Calculated properties

Q: What does DFT-PBEsol give for Mo2TaNbC4 in No. 25?
A: The unit cell volume is 84.51 Å³ and the number of formula units Z is 1.

Q: What does r2SCAN+D4 give for InGaO3 II?
A: The unit cell volume is 114.2 Å³, the number of formula units Z is 2 and the volume per atom is 11.42 Å³.

Task: estimate the PBE+D3(BJ) result for InGaN2 in R3m.
Answer: unit-cell volume (hexagonal axes, 12 atoms) 166.2 Å³ and volume per atom 13.85 Å³

Q: What does DFT-PBEsol give for anatase-type SnO2 in No. 141?
A: The cell volume V (12 atoms) is 165.4 Å³.

Task: estimate the HSE06+D3(BJ) result for SnZr2Se3S3 in No. 1.
Answer: conventional cell volume 208.4 Å³ and number of formula units Z 1

Task: estimate the r2SCAN+rVV10 result for Cs2Ag2CrS4 in P42/mcm.
Answer: volume of the unit cell 484.2 Å³, number of formula units Z 2 and volume per atom 26.90 Å³

Q: What does DFT-r2SCAN give for ordered TaVGa0.5Al0.5 in No. 63?
A: The conventional cell volume (24 atoms) is 365.3 Å³.

Q: What does DFT-r2SCAN give for NbBeB in Pmma?
A: The cell volume (6 atoms) is 60.72 Å³ and the volume per atom is 10.12 Å³.

Q: What does DFT-r2SCAN give for Pb18PtZr5Ti12O54 in No. 6?
A: The volume of the unit cell (90 atoms) is 1207 Å³.

Q: What does EAM (force field) give for FeCoPt2 in No. 225 (remark: not the ground state)?
A: The volume of the conventional unit cell (16 atoms) is 197.8 Å³.

Q: What does DFT-HSE06 give for Sr2PbO4-type Cd2SnO4?
A: The cell volume is 177.3 Å³, the number of formula units Z is 2 and the volume per atom is 12.67 Å³.

Q: What does r2SCAN+U give for Ce3NbO6Cl3 in No. 176?
A: The unit-cell volume is 402.7 Å³ and the number of atoms in the cell is 26.